compound  space group  theory  result
ScHf₂Co₂  P4/mbm  r2SCAN  EFG Vzz (Sc) 5.81 ×10²¹ V/m²; scandium electric field gradient (EFG) asymmetry parameter 0.00; unsigned quadrupole coupling constant (QCC) of Sc 30.9 MHz; highest pure quadrupole resonance frequency of scandium 6.62 MHz; EFG Vzz (Hf) 15.8 ×10²¹ V/m²; hafnium electric field gradient (EFG) asymmetry parameter 0.51
Rb2TiPoSe2  C2/m  r²SCAN+rVV10  EFG Vzz (Ti) 3.86 ×10²¹ V/m²; titanium electric field gradient (EFG) asymmetry parameter 0.52; unsigned quadrupole coupling constant (QCC) of Ti 23.1 MHz; highest pure quadrupole resonance frequency of titanium 4.80 MHz; EFG Vzz (Po) -13.5 ×10²¹ V/m²; polonium electric field gradient (EFG) asymmetry parameter 0.67
Mg₆NiCoO₈  P4/mmm  r²SCAN+U  EFG Vzz (Ni) -1.15 ×10²¹ V/m²; nickel electric field gradient (EFG) asymmetry parameter 0.27; unsigned quadrupole coupling constant (QCC) of Ni 4.52 MHz; highest pure quadrupole resonance frequency of nickel 2.29 MHz; EFG Vzz (Co) 10.7 ×10²¹ V/m²; cobalt electric field gradient (EFG) asymmetry parameter 0.40
MgCrSi₂O₆  C2/c  r²SCAN+U  EFG Vzz (Mg) -3.79 ×10²¹ V/m²; magnesium electric field gradient (EFG) asymmetry parameter 0.07; unsigned quadrupole coupling constant (QCC) of Mg 18.2 MHz; highest pure quadrupole resonance frequency of magnesium 5.46 MHz; EFG Vzz (Cr) 8.18 ×10²¹ V/m²; chromium electric field gradient (EFG) asymmetry parameter 0.14
CuInSn  C2/m  r2SCAN  EFG Vzz (Cu) 2.22 ×10²¹ V/m²; copper electric field gradient (EFG) asymmetry parameter 0.91; unsigned quadrupole coupling constant (QCC) of Cu 11.8 MHz; highest pure quadrupole resonance frequency of copper 6.68 MHz; EFG Vzz (In) -8.93 ×10²¹ V/m²; indium electric field gradient (EFG) asymmetry parameter 0.02
Sc₆Ir₅Cu  Immm  r2SCAN  EFG Vzz (Cu) 0.85 ×10²¹ V/m²; copper electric field gradient (EFG) asymmetry parameter 0.02; unsigned quadrupole coupling constant (QCC) of Cu 4.54 MHz; highest pure quadrupole resonance frequency of copper 2.27 MHz
LaHP₂O₇·3H₂O  Aea2  r²SCAN+rVV10  EFG Vzz (La) 6.55 ×10²¹ V/m²; lanthanum electric field gradient (EFG) asymmetry parameter 0.37; unsigned quadrupole coupling constant (QCC) of La 32.6 MHz; highest pure quadrupole resonance frequency of lanthanum 6.89 MHz
KAcO2  R-3m  r2SCAN  EFG Vzz (O) 1.08 ×10²¹ V/m²; oxygen electric field gradient (EFG) asymmetry parameter 0.00; unsigned quadrupole coupling constant (QCC) of O 0.665 MHz; highest pure quadrupole resonance frequency of oxygen 0.200 MHz
Rb₃Na₂ScF₉  P-3m1  r2SCAN  EFG Vzz (Na) -0.21 ×10²¹ V/m²; sodium electric field gradient (EFG) asymmetry parameter 0.00; unsigned quadrupole coupling constant (QCC) of Na 0.537 MHz; highest pure quadrupole resonance frequency of sodium 0.268 MHz; EFG Vzz (Sc) -0.19 ×10²¹ V/m²; scandium electric field gradient (EFG) asymmetry parameter 0.00
Ca₃Cu₂Al₉  Immm  r2SCAN  EFG Vzz (Cu) -1.02 ×10²¹ V/m²; copper electric field gradient (EFG) asymmetry parameter 0.50; unsigned quadrupole coupling constant (QCC) of Cu 5.42 MHz; highest pure quadrupole resonance frequency of copper 2.82 MHz
C14 Laves phase MgZn₂  -  r2SCAN  EFG Vzz (Mg) 0.30 ×10²¹ V/m²; magnesium electric field gradient (EFG) asymmetry parameter 0.00; unsigned quadrupole coupling constant (QCC) of Mg 1.43 MHz; highest pure quadrupole resonance frequency of magnesium 0.428 MHz
HfZr₂Fe₂Pd₂As₄  Pm  r2SCAN  EFG Vzz (Hf) -11.7 ×10²¹ V/m²; hafnium electric field gradient (EFG) asymmetry parameter 0.96; unsigned quadrupole coupling constant (QCC) of Hf 951 MHz; highest pure quadrupole resonance frequency of hafnium 183 MHz
Mg₃RhAg₂In₃  P-62m  r2SCAN  EFG Vzz (Ag) 5.66 ×10²¹ V/m²; silver electric field gradient (EFG) asymmetry parameter 0.00; EFG Vzz (In) -8.13 ×10²¹ V/m²; indium electric field gradient (EFG) asymmetry parameter 0.23; unsigned quadrupole coupling constant (QCC) of In 152 MHz; highest pure quadrupole resonance frequency of indium 25.2 MHz
NiCuSb₄  P2₁/c  r2SCAN  EFG Vzz (Ni) -2.25 ×10²¹ V/m²; nickel electric field gradient (EFG) asymmetry parameter 0.12; unsigned quadrupole coupling constant (QCC) of Ni 8.83 MHz; highest pure quadrupole resonance frequency of nickel 4.43 MHz; EFG Vzz (Cu) -1.07 ×10²¹ V/m²; copper electric field gradient (EFG) asymmetry parameter 0.03
CuAg₂Zn  Imm2  r2SCAN  EFG Vzz (Cu) 1.23 ×10²¹ V/m²; copper electric field gradient (EFG) asymmetry parameter 0.14; unsigned quadrupole coupling constant (QCC) of Cu 6.53 MHz; highest pure quadrupole resonance frequency of copper 3.28 MHz; EFG Vzz (Zn) 0.81 ×10²¹ V/m²; zinc electric field gradient (EFG) asymmetry parameter 0.22
Zr₉Cu₂P₄  P4/mbm  r2SCAN  EFG Vzz (Cu) 1.73 ×10²¹ V/m²; copper electric field gradient (EFG) asymmetry parameter 0.96; unsigned quadrupole coupling constant (QCC) of Cu 9.22 MHz; highest pure quadrupole resonance frequency of copper 5.27 MHz; EFG Vzz (P) -1.07 ×10²¹ V/m²; phosphorus electric field gradient (EFG) asymmetry parameter 0.94
Tutton salt Cs₂Mg(SeO₄)₂·6H₂O  -  r2SCAN  EFG Vzz (Cs) 3.96 ×10²¹ V/m²; cesium electric field gradient (EFG) asymmetry parameter 0.21; unsigned quadrupole coupling constant (QCC) of Cs 0.328 MHz; highest pure quadrupole resonance frequency of cesium 0.070 MHz; EFG Vzz (Mg) -0.81 ×10²¹ V/m²; magnesium electric field gradient (EFG) asymmetry parameter 0.55
Y₈IrGe₃Te₄  R-3m  r²SCAN+rVV10  EFG Vzz (Ge) -1.48 ×10²¹ V/m²; germanium electric field gradient (EFG) asymmetry parameter 0.95; unsigned quadrupole coupling constant (QCC) of Ge 6.99 MHz; highest pure quadrupole resonance frequency of germanium 1.08 MHz
Sc₈As₃PSe₄  R-3m  r2SCAN  EFG Vzz (As) -0.28 ×10²¹ V/m²; arsenic electric field gradient (EFG) asymmetry parameter 1; unsigned quadrupole coupling constant (QCC) of As 2.12 MHz; highest pure quadrupole resonance frequency of arsenic 1.22 MHz; EFG Vzz (P) 0.24 ×10²¹ V/m²; phosphorus electric field gradient (EFG) asymmetry parameter 0.00
Li3Ca2YbPb3  P-6m2  r2SCAN  EFG Vzz (Ca) -0.66 ×10²¹ V/m²; calcium electric field gradient (EFG) asymmetry parameter 0.01; unsigned quadrupole coupling constant (QCC) of Ca 0.654 MHz; highest pure quadrupole resonance frequency of calcium 0.140 MHz
Sc3RhGa2AlSn2  Amm2  r2SCAN  EFG Vzz (Al) -3.08 ×10²¹ V/m²; aluminum electric field gradient (EFG) asymmetry parameter 0.11; unsigned quadrupole coupling constant (QCC) of Al 10.9 MHz; highest pure quadrupole resonance frequency of aluminum 3.26 MHz; EFG Vzz (Sn) -12.2 ×10²¹ V/m²; tin electric field gradient (EFG) asymmetry parameter 0.38
La₂Ir₄Ge₃As  P-4m2  r2SCAN  EFG Vzz (La) -3.01 ×10²¹ V/m²; lanthanum electric field gradient (EFG) asymmetry parameter 0.94; unsigned quadrupole coupling constant (QCC) of La 15.0 MHz; highest pure quadrupole resonance frequency of lanthanum 2.90 MHz; EFG Vzz (As) -6.08 ×10²¹ V/m²; arsenic electric field gradient (EFG) asymmetry parameter 0.00
CrFeIr6  P-6m2  r2SCAN  EFG Vzz (Fe) 1.19 ×10²¹ V/m²; iron electric field gradient (EFG) asymmetry parameter 0.56
CsHg(NO₃)Cl₂  P6₃/mmc  r2SCAN  EFG Vzz (O) 21.3 ×10²¹ V/m²; oxygen electric field gradient (EFG) asymmetry parameter 0.79; unsigned quadrupole coupling constant (QCC) of O 13.2 MHz; highest pure quadrupole resonance frequency of oxygen 3.60 MHz
Sr2Zn3AlSi4  P-4m2  r2SCAN  EFG Vzz (Sr) 1.82 ×10²¹ V/m²; strontium electric field gradient (EFG) asymmetry parameter 0.17; unsigned quadrupole coupling constant (QCC) of Sr 13.4 MHz; highest pure quadrupole resonance frequency of strontium 2.23 MHz; EFG Vzz (Al) -1.35 ×10²¹ V/m²; aluminum electric field gradient (EFG) asymmetry parameter 0.00
BaIn₂SnBi₂  Pmc2₁  r²SCAN+rVV10  EFG Vzz (Ba) 4.12 ×10²¹ V/m²; barium electric field gradient (EFG) asymmetry parameter 0.20; unsigned quadrupole coupling constant (QCC) of Ba 23.5 MHz; highest pure quadrupole resonance frequency of barium 11.8 MHz; EFG Vzz (Sn) -10.1 ×10²¹ V/m²; tin electric field gradient (EFG) asymmetry parameter 0.46
C₁₂H₃₄N₂Nd₂O₂₆P₄  P-1  r²SCAN+rVV10  EFG Vzz (N) -3.28 ×10²¹ V/m²; nitrogen electric field gradient (EFG) asymmetry parameter 0.31; unsigned quadrupole coupling constant (QCC) of N 1.62 MHz; highest pure quadrupole resonance frequency of nitrogen 1.34 MHz
RbMnTc₂O₈  P-3  r2SCAN  EFG Vzz (Rb) -2.80 ×10²¹ V/m²; rubidium electric field gradient (EFG) asymmetry parameter 0.00; unsigned quadrupole coupling constant (QCC) of Rb 9.02 MHz; highest pure quadrupole resonance frequency of rubidium 4.51 MHz; EFG Vzz (Mn) -0.32 ×10²¹ V/m²; manganese electric field gradient (EFG) asymmetry parameter 0.00
Na2Cu2Si4O11·2H2O  P-1  r²SCAN+U  EFG Vzz (Na) 0.86 ×10²¹ V/m²; sodium electric field gradient (EFG) asymmetry parameter 0.97; unsigned quadrupole coupling constant (QCC) of Na 2.16 MHz; highest pure quadrupole resonance frequency of sodium 1.24 MHz; EFG Vzz (Cu) -14.6 ×10²¹ V/m²; copper electric field gradient (EFG) asymmetry parameter 0.07
Zr₂FeNiSb₂  I-42d  r2SCAN  EFG Vzz (Zr) -2.49 ×10²¹ V/m²; zirconium electric field gradient (EFG) asymmetry parameter 0.92; unsigned quadrupole coupling constant (QCC) of Zr 10.6 MHz; highest pure quadrupole resonance frequency of zirconium 2.84 MHz; EFG Vzz (Fe) 0.39 ×10²¹ V/m²; iron electric field gradient (EFG) asymmetry parameter 0.00
TlAsF6  R-3  r2SCAN  EFG Vzz (Tl) 0.62 ×10²¹ V/m²; thallium electric field gradient (EFG) asymmetry parameter 0.00; EFG Vzz (As) -0.37 ×10²¹ V/m²; arsenic electric field gradient (EFG) asymmetry parameter 0.00; unsigned quadrupole coupling constant (QCC) of As 2.81 MHz; highest pure quadrupole resonance frequency of arsenic 1.40 MHz
La2MgNi3Sn4  P-4m2  r2SCAN  EFG Vzz (La) 5.88 ×10²¹ V/m²; lanthanum electric field gradient (EFG) asymmetry parameter 0.10; unsigned quadrupole coupling constant (QCC) of La 29.3 MHz; highest pure quadrupole resonance frequency of lanthanum 6.27 MHz; EFG Vzz (Mg) -0.61 ×10²¹ V/m²; magnesium electric field gradient (EFG) asymmetry parameter 0.00